Crystal & Space group & Method & Result \\
\hline
Mg$_3$CdSe$_4$ & P-43m & PBEsol & unit cell volume (8 atoms) 213.1 Å³; volume per atom 26.64 Å³ \\
In$_2$BiTe & Cmcm & r2SCAN & unit cell volume 531.9 Å³; number of atoms in the cell 16 \\
Mg$_2$Ni$_3$O$_8$ & C2/m & PBEsol & unit cell volume (Z = 2) 251.0 Å³ \\
tetragonal BiOCl & P4/nmm & rev-vdW-DF2 & unit cell volume 113.2 Å³; number of formula units Z 2 \\
Ga$_5$AlP$_3$As$_3$ & P3m1 & PBEsol & unit cell volume (12 atoms) 256.9 Å³ \\
La2Al4O9 & Pbam & r2SCAN & unit cell volume 363.3 Å³; number of atoms in the cell 30; volume per atom 12.11 Å³ \\
CrB-type CaSi & Cmcm & PBEsol & unit cell volume 184.6 Å³; number of atoms in the cell 8 \\
Cs$_2$AgBiBr$_6$ double perovskite & - & r2SCAN+rVV10 & unit cell volume 1418 Å³; number of atoms in the cell 40; volume per atom 35.46 Å³ \\
Ba$_2$AgMg & Amm2 & r2SCAN & unit cell volume 325.2 Å³; number of atoms in the cell 8 \\
Y$_2$Mo$_3$O$_{12}$ & R-3c & r2SCAN0 & unit cell volume (hexagonal axes) 2185 Å³; number of atoms in the cell 102 \\
La$_2$W$_4$Pb$_2$SiGeC$_2$ & I4mm & PBEsol & unit cell volume 436.5 Å³; number of formula units Z 2 \\
Ti$_4$FeSb$_2$ & I4/mcm & r2SCAN & unit cell volume 521.1 Å³; number of atoms in the cell 28 \\
SnGe$_6$C & R3m & GAM & unit cell volume (hexagonal axes) 551.1 Å³; number of formula units Z 3 \\
Rb2UCl4F2 & C2/m & r2SCAN+U & unit cell volume (18 atoms) 495.7 Å³ \\
TbMgInCl$_6$ & P-31c & r2SCAN+rVV10 & unit cell volume 522.7 Å³; number of formula units Z 2; volume per atom 29.04 Å³ \\
ZnIr & Pm-3m & LDA & unit cell volume 26.02 Å³; number of atoms in the cell 2; volume per atom 13.01 Å³ \\
ZnBeSe$_2$ & I-42d & r2SCAN+rVV10 & unit cell volume 312.8 Å³; number of formula units Z 4 \\
K$_2$AuCl$_4$ & P4/mmm & HSEsol & unit cell volume (Z = 1) 202.3 Å³ \\
TaP & I4$_1$md & r2SCAN & unit cell volume 125.8 Å³; number of formula units Z 4 \\
Co$_7$Pt$_6$ & R-3m & PBEsol & unit cell volume (hexagonal axes) 495.8 Å³; number of atoms in the cell 39 \\
Hf$_3$Zr$_3$NiTe$_2$ & I4mm & r2SCAN & unit cell volume (18 atoms) 414.2 Å³ \\
Sr$_4$IrO$_6$ & R-3c & r2SCAN & unit cell volume (hexagonal axes, Z = 6) 977.5 Å³ \\
In2Ga3BSb6 & Pmm2 & PET-OMat-S (machine-learned potential) & unit cell volume (Z = 1) 358.1 Å³ \\
beta-HgS & - & LAK & unit cell volume (8 atoms) 221.0 Å³ \\